First-principles data

r2SCAN+rVV10 predicts that Ce4FeBi2 intermetallic [I4/mmm] has a magnetic moment per formula unit of 3.42 μB.
r2SCAN predicts that V3Ge2C2 [R-3m] has a net moment per formula unit of 0.00 μB.
r2SCAN+rVV10 predicts that potassium gold zirconium telluride (K2Au2ZrTe4) [P4_2/mcm] has a total magnetic moment per formula unit of 0.00 μB.
r2SCAN gives Pt2ZnAl intermetallic [P4/mmm] a magnetic moment of 0.00 μB/formula unit.
r2SCAN predicts that calcium iridium oxide (CaIr2O5) [Pbam] (remark: the magnetic order is undecided) has a magnetic moment of 0.00 μB/formula unit.
r2SCAN gives MoGaB [Cmcm] a net moment per formula unit of 0.00 μB.
r2SCAN predicts that Ti4VPd intermetallic [C2/m] has a total magnetic moment per formula unit of 0.00 μB.
r2SCAN+rVV10 predicts that bromide of Millon's base (Hg2NBr) has a magnetic moment of 0.00 μB per formula unit.
r2SCAN predicts that FeO(OH) [Pna21] has a net moment per formula unit of 0.00 μB.
r2SCAN gives SrNI [C2/m] a magnetic moment per formula unit of 0.22 μB.
r2SCAN predicts that hafnium zirconium germanide (Hf3Zr2Ge3) [P6_3/mcm] has a total magnetic moment per formula unit of 0.00 μ_B.
r2SCAN+rVV10 predicts that lithium barium chloride (LiBaCl3) [Cmcm] has a magnetic moment of 0.00 μB/formula unit.